{"formula": "tetragonal Sc2Mg2Pd", "sg": "I4/mmm", "xc": "r2SCAN meta-GGA", "volume [Å³/atom]": 21}
{"formula": "hexagonal CaHg3", "sg": "P6_3/mmc", "experiment": "formation enthalpy -180 kJ/mol (298 K, Knudsen effusion mass spectrometry)", "xc": "r²SCAN+rVV10", "energy of formation [eV/atom]": -0.5}
{"formula": "trigonal Pd2In3", "sg": "P-3m1", "xc": "r2SCAN meta-GGA", "resistivity rise at 300 K [% per K]": 0.35, "resistivity at 77 K [μΩ cm]": 1.7, "resistivity of 8nm wire along best of three axes at 300 K [μΩ cm]": 21, "current weighted mean free path at 300 K [nm]": 18, "Drude lifetime at 300 K [fs]": 17, "electronic thermal conductivity by Wiedemann Franz at 300 K [W/(m K)]": 84}
{"formula": "MgTeO4", "sg": "P21/c", "xc": "r²SCAN+rVV10", "bulk modulus [GPa]": 151}
{"formula": "orthorhombic GeS(100)/ε-GaSe(0001) heterojunction", "xc": "r²SCAN+rVV10 with HSE06 band edges", "valence offset (film less substrate) [eV]": 0.351, "conduction offset (film less substrate) [eV]": 0.259}
{"formula": "monoclinic TlBSe4", "sg": "C2/c", "xc": "r²SCAN+rVV10 shifted to the HSE06 gap", "refractive index at long wavelengths": 2.67, "electronic permittivity": 7.13, "refractive index at 589 nm": 3.03, "birefringence at long wavelengths": 0.419, "birefringence at 589 nm": 0.478, "onset of direct absorption at 1 per μm [eV]": 2.23}
{"formula": "monoclinic HfZr2VN4", "sg": "P2/m", "xc": "DFT (PBEsol)", "net moment [μB/atom]": 0.1}
{"formula": "SbI3Br2Cl6", "sg": "P-1", "xc": "r²SCAN+rVV10", "gap slope with pressure [meV/GPa]": -162, "calculated gap slope with log volume [eV]": 1.54, "calculated least direct gap slope with log volume [eV]": 1.36, "hydrostatic bulk modulus [GPa]": 9.5}